[TM] Au2Ag2In3Sn5 in #42: density of states within about 0.4 eV of the Fermi level = 0.392 states/eV per atom
[GGA-PBEsol] Al2InP3 in #182: volume = 17.6 Å³/atom
[r²SCAN] LaAu2Al5 in #71: field gradient Vzz (La) = 11.6 ×10²¹ V/m², field gradient's asymmetry (La) = 0.24, quadrupole coupling size (La) = 57.6 MHz, highest NQR line (La) = 12.3 MHz
[r2SCAN+rVV10] Ag2CuBr2Cl in #36: volume = 22.6 Å³/atom
[r²SCAN] YScPdAu in #38: permittivity at 633 nm (ε1) = -4.4, permittivity at 633 nm (ε2) = 15
[r2SCAN+rVV10 and r2SCAN] C10H24BrN2NaO5 in #5: hole Frohlich coupling = 18.4, mean longitudinal polar phonon = 27 meV
[r²SCAN] Na2LiOCl in #123: hole mass (in the ab plane) = 6.7 m_e, hole mass (along c) = 7.2 m_e
[PET-OMat-S (machine-learned potential)] Ti4VMo in #38: highest zone-centre vibration of the computed cell = 237.2 cm⁻¹